Calculated properties

Compound	Space group	measured	Theory	Remark	Result
Th3P4-type Hf3N4	-	density = 13.06 g/cm³ (cubic (c-Hf3N4))	r2SCAN	-	ρ 13.02 g/cm3; energy relative to competing phases 87 meV/atom; cohesive energy 7.25 eV/atom
CaCSbF	#6	-	r2SCAN	-	ρ 4.19 g/cm3; energy relative to competing phases 76 meV/atom; cohesive energy 5.07 eV/atom; N(EF) 0.06 per eV per atom
Li2BaSnO4	#121	-	HSE06	-	ρ 4.952 g/cm3; nearest-neighbor distance averaged over all atoms 2.076 Å; unit-cell parameter a 5.527 Å; c-axis lattice parameter 7.329 Å; mean bond length between the Sn site and its 4 nearest neighbours 1.960 Å
Fe6IrSi	#123	-	r2SCAN	-	ρ 9.54 g/cm3; energy relative to competing phases 72 meV/atom; cohesive energy 5.11 eV/atom; N(EF) 0.77 per eV per atom
amorphous Ge15Te8Se77	-	-	r2SCAN+rVV10	a learned potential made the glass	mass density 4.372 g/cm3; Young's modulus of elasticity 14.414 GPa; mean coordination 2.327; average bond length d_avg 2.407 Å; E_form -0.044 eV/atom
Ca3Si4P6	P21/m	-	r2SCAN	-	ρ 2.54 g/cm3
Ac6Si2O3N6	#2	-	r2SCAN+rVV10	-	ρ 8.96 g/cm3; energy relative to competing phases 64 meV/atom; cohesive energy 6.17 eV/atom
amorphous (Al2O3)0.79(Na2O)0.21	-	-	r2SCAN+rVV10	a learned potential made the glass	mass density 2.868 g/cm3; Young's modulus of elasticity 116.285 GPa; average cation coordination number 4.625; average bond length d_avg 1.959 Å; E_form -3.056 eV/atom
MgTeO4	#13	-	r2SCAN	-	ρ 5.46 g/cm3; energy relative to competing phases -54 meV/atom; cohesive energy 4.34 eV/atom
AlGeO2N	#9	-	r2SCAN	-	ρ 5.21 g/cm3; energy relative to competing phases 215 meV/atom; cohesive energy 5.36 eV/atom
DyNbO4	#141	-	r2SCAN	-	ρ 6.09 g/cm3; energy relative to competing phases 125 meV/atom
C2ZnN2	I-42d	C2ZnN2 (C3, cubic, P-43m): density = 1.852 g/cm³	HSE06+D3	-	ρ 1.858 g/cm3; nearest-neighbor distance averaged over all atoms 1.320 Å; unit-cell parameter a 8.983 Å; c-axis lattice parameter 10.40 Å; mean bond length between the Zn site and its 2 nearest neighbours 1.980 Å